With r2SCAN with HSE06 band edges, we obtain for H at an interstitial site (Hᵢ) in trigonal La₃Ga₅SnO₁₄ [P321] (remark: By its imaginary polar vibration the perfect crystal would distort at 0 K, and these numbers are for the undistorted form) a transition level above valence band (+1/-1) of 3.85 eV and a transition level below conduction band (+1/-1) of 1.33 eV.